Simulation summary

BaIn2Si2 in Cmcm by r²SCAN -> CIELAB lightness L* 78, CIELAB a* 0.00, color parameter b* -4, chroma in the CIE L*a*b* colour space 4
Mn3Ge in Pm-3n by r²SCAN -> real part of the dielectric function at 633 nm 2.7, imaginary relative permittivity (2nk) at 633 nm 16